{"formula": "Pt2In", "sg": "P6_3/mmc, No. 194", "xc": "HSE06", "unit-cell volume [Å³]": 101.1, "number of formula units Z": 2}
{"formula": "Ba2Au2Sn", "sg": "C2/m, No. 12", "xc": "r2SCAN", "volume of the conventional unit cell (Z = 2) [Å³]": 304.7}
{"formula": "ScTe", "sg": "P6_3/mmc, No. 194", "xc": "LDA", "cell volume [Å³]": 187.9, "number of formula units Z": 4, "volume per atom [Å³]": 23.49}
{"formula": "Pt2GeSi", "sg": "Pmma, No. 51", "xc": "PBEsol", "unit cell volume [Å³]": 120.3, "number of formula units Z": 2}
{"formula": "alpha-MnS", "sg": "Fm-3m, No. 225", "xc": "revTPSS", "cell volume V [Å³]": 134.3, "number of atoms in the cell": 8}
{"formula": "Ga6N5P", "sg": "P3m1, No. 156", "xc": "PET-MAD-S 1.6 (machine-learned potential)", "conventional cell volume [Å³]": 151.0, "number of atoms in the cell": 12}
{"formula": "ZrSiO4", "sg": "F-43m, No. 216", "xc": "r2SCAN", "unit cell volume [Å³]": 560.7, "number of formula units Z": 4}
{"formula": "Cu4Ga3AlTe8", "sg": "C2, No. 5", "xc": "r²SCAN+rVV10", "unit cell volume (32 atoms) [Å³]": 862.1}
{"formula": "SnSi5Ge6", "sg": "P3m1, No. 156", "xc": "PET-OMat-S (machine-learned potential)", "volume of the unit cell (Z = 1) [Å³]": 277.6, "volume per atom [Å³]": 23.14}
{"formula": "TaRuAgAl", "sg": "F-43m, No. 216", "xc": "PBE", "unit cell volume [Å³]": 256.2, "number of atoms in the cell": 16}
{"formula": "NiTlSe", "sg": "C2/m, No. 12", "xc": "r2SCAN", "cell volume [Å³]": 268.9, "number of atoms in the cell": 12}
{"formula": "SrTaIr", "sg": "P4/nmm, No. 129", "xc": "PET-MAD-S 1.6 (machine-learned potential)", "cell volume V (Z = 2) [Å³]": 153.9}
{"formula": "Mo3Pd2", "sg": "I4/mmm, No. 139", "xc": "r2SCAN", "cell volume (Z = 2) [Å³]": 152.8}
{"formula": "VO3", "sg": "P6_322, No. 182", "xc": "r2SCAN", "unit-cell volume (Z = 2) [Å³]": 89.64, "volume per atom [Å³]": 11.21}
{"formula": "BaLaAu3Zn", "sg": "P2_1/m, No. 11", "xc": "r2SCAN", "cell volume V (Z = 2) [Å³]": 312.0}
{"formula": "PbTiCSn", "sg": "Pmm2, No. 25", "xc": "PBE+D3(BJ)", "volume of the conventional unit cell (4 atoms) [Å³]": 86.77}
{"formula": "CoPdSi2", "sg": "Pmc2_1, No. 26", "xc": "LAK", "cell volume V [Å³]": 107.0, "number of formula units Z": 2}
{"formula": "τ-Sc2Ni21B6", "xc": "r2SCAN", "volume of the unit cell (Z = 4) [Å³]": 1146}
{"formula": "SnGe12Si3", "sg": "P3m1, No. 156", "xc": "GFN1-xTB (tight binding)", "unit cell volume [Å³]": 388.6, "number of formula units Z": 1, "volume per atom [Å³]": 24.29}
{"formula": "Mn2IrPtSn2", "sg": "P-4m2", "xc": "HSE06", "unit cell volume (6 atoms) [Å³]": 120.4, "volume per atom [Å³]": 20.06}
{"formula": "Al4GaNAs4", "sg": "I-4", "xc": "HSE06", "unit cell volume (Z = 2) [Å³]": 391.2}
{"formula": "TiSbPoO6", "sg": "P312", "xc": "r2SCAN", "cell volume [Å³]": 115.0, "number of formula units Z": 1, "volume per atom [Å³]": 12.78}
{"formula": "calcite-type FeBO3", "sg": "R-3c, No. 167", "xc": "HSE06", "volume of the unit cell (hexagonal axes) [Å³]": 268.5, "number of formula units Z": 6}
{"formula": "InGa2N3", "sg": "Cm, No. 8", "xc": "PBE", "unit cell volume (Z = 4) [Å³]": 320.2}
{"formula": "Ba2SrMgSe4", "sg": "P2/m, No. 10", "xc": "HSE06", "unit-cell volume (8 atoms) [Å³]": 246.2}
{"formula": "Ba2Sb3", "sg": "P2_1/c, No. 14", "xc": "r²SCAN+rVV10", "unit cell volume (Z = 8) [Å³]": 1496}
{"formula": "RuAl2", "sg": "I4/mmm, No. 139", "xc": "r2SCAN", "unit cell volume (6 atoms) [Å³]": 82.25, "volume per atom [Å³]": 13.71}
{"formula": "NaLiPu2S4", "sg": "Cmcm, No. 63", "xc": "r2SCAN", "conventional cell volume (32 atoms) [Å³]": 759.0}
{"formula": "ordered Al0.5In0.5P", "sg": "Cm, No. 8", "xc": "PET-OMAD-S (machine-learned potential)", "conventional cell volume (16 atoms) [Å³]": 364.7}
{"formula": "Cr3Pt12Al", "sg": "P4/mmm, No. 123", "xc": "r2SCAN", "unit-cell volume (Z = 1) [Å³]": 236.5}
{"formula": "AgAuSe", "sg": "P2_1/m, No. 11", "xc": "r2SCAN", "unit cell volume (Z = 2) [Å³]": 149.4}
{"formula": "Sr2TiNbO6", "sg": "P4/mmm, No. 123", "xc": "TPSS", "unit cell volume [Å³]": 127.3, "number of formula units Z": 1}